| compound | space group | case | functional | remark | formation energy with Fermi level in mid gap [eV] |
|---|---|---|---|---|---|
| strontium trisulfide (SrS3) | Aea2 | O_S defect, Wyckoff position 8b at (0.14, 0.17, 0.64), most favourable chemical potential limit for the defect | r2SCAN+rVV10 with HSE06 band edges | further charges may be stable | 1.14 |
| Ba4TiN4 | P-1 | N vacancy, site 2i at 0.08 0.64 0.14, in equilibrium with the phases into which the crystal would decompose | r2SCAN with HSE06 band edges | further charges may be stable | 1.30 |